DFT results

compound; space group; case; method; remark; E_form [eV]
Ba6Ag3Au; P21/m; neutral Ag vacancy, site 2e at 0.81 0.25 0.47, Ag-rich; r2SCAN; -; 0.5
Zn4P6N12S; I-43m; neutral V_N center, N-rich; r2SCAN; -; 4.0
Ca3MoO6; R-3; neutral V_O center, site 18f at 0.03 0.19 0.4, O-rich; r2SCAN; -; 5.2
Ba2Ag3InAl4; P-4m2; neutral V_Ba center, 30-atom cell, from the pure elements; PBEsol; -; 3.3
Rb3V5O14; P31m; neutral Vac_O center, O-rich; r2SCAN; -; 2.7
Ga5N2PAs2; Cm; neutral V_Ga center (next to 1 N), 30-atom cell, from the pure elements; BLYP; doubtful: it includes the strain energy of another functional's geometry; 0.8
ordered Mg0.125Cd0.5Zn0.375S; Cm; neutral V_S center (site 8 of 8), 32-atom cell, from the pure elements; PET-OMat-S+D3(BJ) (machine-learned potential); -; 3.0
BaInO3; Pm-3m; neutral O vacancy, O-rich; r2SCAN; -; -0.8
NaTiSi2O6; C2/c; neutral O vacancy, O-rich; r2SCAN; -; 5.9
Y5Bi4Te; I4/m; neutral Te_Y center (next to 4 Bi and 2 Te), 30-atom cell, from the pure elements; MACE-MPA-0 (machine-learned potential); -; 3.7
Ti3SiO8; Pm; neutral O vacancy (site 5 of 8), 24-atom cell, from the pure elements; MACE-MPA-0 (machine-learned potential); -; 5.1
TiRh5As; P4/mmm; neutral Rh_Ti center, 28-atom cell, from the pure elements; HSE06; doubtful: it includes the strain energy of another functional's geometry; 4.0
monoclinic AlNbO4; C2/m; neutral O vacancy, site 4i at 0.37 0 0.81, O-rich; r2SCAN; -; 6.2
KNa2Cu2AgP2; C2/m; neutral V_Cu center, Cu-rich; r2SCAN; -; 1.2
Sc2BiSe; R3m; neutral V_Se center, 28-atom cell, from the pure elements; r2SCAN; -; 4.6
Pt6AgIn; P4/mmm; neutral Pt_In center, 32-atom cell, from the pure elements; LDA; doubtful: it includes the strain energy of another functional's geometry; 1.5